Compound & Symmetry & Method & Remark & Calculated band gap [eV] \\
\hline
Ba2 Cl7 Er1 & P21/c, #14 & hybrid DFT (HSE06) & 4f levels left out & 6.32 \\